First-principles data

compound & space group & method & result \\
\hline
Li2FeSiO4 (lithium iron silicate) & P4/nmm & r2SCAN+U & cell volume 179.5 Å³; number of formula units Z 2 \\
Pb2ZrSnO6 & I4mm & DFT-LDA & conventional cell volume (20 atoms) 271.9 Å³ \\
BaGd2NiO5 & Immm & r2SCAN+U & unit cell volume 253.8 Å³; number of formula units Z 2 \\
La2PdPtGa2N2 & P21/m & PET-OMat-S (machine-learned potential) & volume of the unit cell (16 atoms) 286.7 Å³; volume per atom 17.92 Å³ \\